First-principles data

trigonal HgPaSnI6 in P-31c was studied in r²SCAN+rVV10, where its nearest-neighbour bond length d(Pa–I) equals 3.04 Å, its nearest-neighbour bond length d(Sn–I) equals 3.15 Å and its nearest-neighbour bond length d(Hg–I) equals 3.56 Å.
Within r²SCAN, orthorhombic LaCu6Ga6 in Immm is found to have a nearest-neighbour bond length d(Cu–Ga) of 2.53 Å, a NN Cu–Cu separation of 2.54 Å, a NN Ga–Ga separation of 2.59 Å and a nearest-neighbour bond length d(La–Ga) of 3.01 Å.
Within r²SCAN+U, KTl4Np3O12 in I4/mmm is found to have a nearest-neighbour bond length d(Np–O) of 1.84 Å, a nearest-neighbour bond length d(K–O) of 2.54 Å and a nearest-neighbour bond length d(Tl–O) of 3.10 Å.
orthorhombic CoNiB in Fmmm was studied in r²SCAN, where its NN B–B separation equals 2.10 Å, its nearest-neighbour bond length d(Ni–B) equals 2.11 Å and its nearest-neighbour bond length d(Co–B) equals 2.14 Å.
monoclinic YFe2O4 in C2/m was studied in r²SCAN+U, where its nearest-neighbour bond length d(Fe–O) equals 1.95 Å and its nearest-neighbour bond length d(Y–O) equals 2.28 Å.
triclinic Sm3AuO6 in P-1 was studied in r²SCAN, where its nearest-neighbour bond length d(Au–O) equals 2.00 Å and its nearest-neighbour bond length d(Sm–O) equals 2.27 Å.
Within r²SCAN, tetragonal La2Ni4InSi3 in P-4m2 is found to have a nearest-neighbour bond length d(Ni–Si) of 2.35 Å, a nearest-neighbour bond length d(Ni–In) of 2.53 Å and a nearest-neighbour bond length d(La–Ni) of 3.14 Å.
Within r²SCAN+U, monoclinic Na4CrSbO6 in C2 is found to have a nearest-neighbour bond length d(Sb–O) of 2.02 Å, a nearest-neighbour bond length d(Cr–O) of 2.04 Å and a nearest-neighbour bond length d(Na–O) of 2.25 Å.
Fe2Co3Ga in P-3m1 was studied in r²SCAN, where its nearest-neighbour bond length d(Fe–Co) equals 2.42 Å and its nearest-neighbour bond length d(Co–Ga) equals 2.46 Å.
Within r²SCAN+rVV10, orthorhombic TeO2 in Pnma is found to have a nearest-neighbour bond length d(Te–O) of 1.84 Å.
monoclinic Cu3RuF8 in C2 was studied in r²SCAN, where its nearest-neighbour bond length d(Cu–F) equals 1.92 Å and its nearest-neighbour bond length d(Ru–F) equals 1.96 Å.
Within r²SCAN+U, monoclinic Ca3Fe2Ga2O10 in Pc is found to have a nearest-neighbour bond length d(Ga–O) of 1.81 Å, a nearest-neighbour bond length d(Fe–O) of 1.82 Å and a nearest-neighbour bond length d(Ca–O) of 2.21 Å.
Sc3Ru2Rh in P4/mmm was studied in r²SCAN, where its nearest-neighbour bond length d(Sc–Ru) equals 2.74 Å and its nearest-neighbour bond length d(Sc–Rh) equals 2.79 Å.
trigonal TiW3Fe8 in P3m1 was studied in r²SCAN, where its NN Fe–Fe separation equals 2.36 Å, its nearest-neighbour bond length d(W–Fe) equals 2.74 Å and its nearest-neighbour bond length d(Ti–Fe) equals 2.78 Å.
trigonal SrVSbO6 in P-31c was studied in r²SCAN, where its nearest-neighbour bond length d(V–O) equals 1.88 Å, its nearest-neighbour bond length d(Sb–O) equals 1.98 Å and its nearest-neighbour bond length d(Sr–O) equals 2.55 Å.
monoclinic BaSr3Au2 in C2/m was studied in r²SCAN, where its NN Au–Au separation equals 2.98 Å, its nearest-neighbour bond length d(Sr–Au) equals 3.17 Å and its nearest-neighbour bond length d(Ba–Au) equals 3.44 Å.
Within r²SCAN+rVV10, tetragonal Ba8Bi4H2O in I4/mmm is found to have a nearest-neighbour bond length d(Ba–O) of 2.61 Å, a nearest-neighbour bond length d(Ba–H) of 2.65 Å, a nearest-neighbour bond length d(Bi–H) of 3.50 Å and a nearest-neighbour bond length d(Ba–Bi) of 3.54 Å.
Within r²SCAN+U+rVV10, tetragonal Cs3MnI5 in I4/mcm is found to have a nearest-neighbour bond length d(Mn–I) of 2.70 Å and a nearest-neighbour bond length d(Cs–I) of 3.76 Å.
cubic Zr4Bi3 in I-43d was studied in r²SCAN, where its nearest-neighbour bond length d(Zr–Bi) equals 3.02 Å.
Within r²SCAN+rVV10, Ba4PtAu in C2/c is found to have a nearest-neighbour bond length d(Ba–Pt) of 3.06 Å and a nearest-neighbour bond length d(Ba–Au) of 3.20 Å.
Within r²SCAN, triclinic La3RuAg in P-1 is found to have a nearest-neighbour bond length d(La–Ru) of 2.61 Å and a NN Ag–Ag separation of 2.88 Å.
Within r²SCAN+rVV10, monoclinic TlPb2YBr8 in P2/m is found to have a nearest-neighbour bond length d(Y–Br) of 2.79 Å, a nearest-neighbour bond length d(Pb–Br) of 2.94 Å and a nearest-neighbour bond length d(Tl–Br) of 3.19 Å.
Within r²SCAN+U+rVV10, BaCrSn2F8 in P-1 is found to have a nearest-neighbour bond length d(Cr–F) of 1.94 Å, a nearest-neighbour bond length d(Sn–F) of 2.18 Å and a nearest-neighbour bond length d(Ba–F) of 2.65 Å.
orthorhombic Ti5TaRu6 in Immm was studied in r²SCAN, where its nearest-neighbour bond length d(Ti–Ru) equals 2.65 Å and its nearest-neighbour bond length d(Ta–Ru) equals 2.68 Å.